DFT results

compound; symmetry; method; result
In3Al3P3Sb2As; Aem2; DFT-PBE; "cell volume V 1278 Å³; number of formula units Z 4"
CH₄LiN₃; P2₁/c, No. 14; r2SCAN+rVV10; "cell volume V 279.7 Å³; number of atoms in the cell 36; volume per atom 7.770 Å³"
Sr₄Ti₄O₁₁; Amm2, No. 38; MACE-MPA-0 (machine-learned potential); "cell volume V (Z = 2) 496.0 Å³; volume per atom 13.05 Å³"
LiBO2; P21/c; r2SCAN+D3; "cell volume V (16 atoms) 142.7 Å³; volume per atom 8.920 Å³"
HfSiO4; P-3m1; SevenNet-0 (machine-learned potential); "cell volume V 271.3 Å³; number of formula units Z 2"
AlGa₄N₃O₃; Pmm2, No. 25; DFT-PBEsol; "cell volume V 133.1 Å³; number of formula units Z 1"
Zn₂GeSiAs₄; I4̄, No. 82; r2SCAN+rVV10; "cell volume V 348.0 Å³; number of atoms in the cell 16"
In31TiTe16S32; P1; r2SCAN+rVV10; "cell volume V (80 atoms) 2468 Å³; volume per atom 30.85 Å³"
Mn₂Rh₃Ir₂; C2/m, No. 12; DFT-r2SCAN; "cell volume V 193.2 Å³; number of atoms in the cell 14"
Cs₂KCmCl₆; Fm3̄m, No. 225; r2SCAN+rVV10; "cell volume V (40 atoms) 1405 Å³; volume per atom 35.13 Å³"
BeZn₄S₅; R3m, No. 160; DFT-r2SCAN; "cell volume V (hexagonal axes) 556.7 Å³; number of formula units Z 3"
AgCuHgGeS₄; I4̄, No. 82; M06-SX; cell volume V (16 atoms) 343.8 Å³